DFT results

Formula	Symmetry	lab value	Theory	Density (RPA) [g cm⁻³]
B20 nickel monosilicide	P213	NiSi (Pnma): density = 5.99 g/cm³	derived from the RPA on the volume (on r2SCAN's orbitals)	6.31